Calculated properties

When Ca₃Au₈In (R3m, rhombohedral) is calculated with r²SCAN, the energy above hull is 93 meV/atom, the cohesive energy is 3.56 eV/atom, the states at Fermi level is 0.42 per eV per atom, the unenhanced Sommerfeld coefficient is 11.9 mJ/(mol K²), the density is 12.01 g/cm³ and the formation energy with spin-orbit coupling is -0.580 eV/atom.
When CoNiPt₄ (P4/mmm, tetragonal) is calculated with r²SCAN, the energy above hull is 4 meV/atom, the cohesive energy is 5.49 eV/atom, the states at Fermi level is 0.80 per eV per atom, the unenhanced Sommerfeld coefficient is 11.34 mJ/(mol K²), the density is 17.83 g/cm³ and the formation energy with spin-orbit coupling is -0.119 eV/atom.